Calculated properties

Ag1 Ga1 S1 Te1 (space group Cc), temp. 300 K by r²SCAN+rVV10 -> 3rd-order/2nd-order force ratio in percent for thermal displacements with classical statistics 22, percentage share of four-phonon interactions in the scattering of heat-conducting phonons 25, coherence contribution to lattice thermal conductivity in percent 10